First-principles data

1. Ba(ClO4)2·3H2O in P63/m, electrons: r²SCAN with spin–orbit coupling thermopower S with 1e+18 carriers/cm³ at 600 K -506 uV/K, thermopower S with 1e+19 carriers/cm³ at 600 K -310 uV/K, thermopower S with 1e+20 carriers/cm³ at 600 K -133 uV/K
2. Cs3TbF6 in Fm-3m, holes: r²SCAN with spin–orbit coupling thermopower S with 1e+18 carriers/cm³ at 600 K 814 uV/K, thermopower S with 1e+19 carriers/cm³ at 600 K 615 uV/K, thermopower S with 1e+20 carriers/cm³ at 600 K 417 uV/K, thermopower S with 1e+21 carriers/cm³ at 600 K 223 uV/K
3. SnGeO3 in P21/c, holes: HSE06 with spin–orbit coupling thermopower S with 1e+18 carriers/cm³ at 600 K 659 uV/K, thermopower S with 1e+19 carriers/cm³ at 600 K 461 uV/K, thermopower S with 1e+20 carriers/cm³ at 600 K 266 uV/K, thermopower S with 1e+21 carriers/cm³ at 600 K 91 uV/K
4. GaAl2P3 in Cc, conduction electrons: r²SCAN with spin–orbit coupling thermopower S with 1e+18 carriers/cm³ at 600 K -572 uV/K, thermopower S with 1e+19 carriers/cm³ at 600 K -375 uV/K, thermopower S with 1e+20 carriers/cm³ at 600 K -189 uV/K, thermopower S with 1e+21 carriers/cm³ at 600 K -65 uV/K